IrTiGe (P-6m2) by LDA+SOC (remark: doubtful: it includes the strain energy of another functional's geometry) -> energy difference ΔE with respect to the Pnma phase -3.88 meV/atom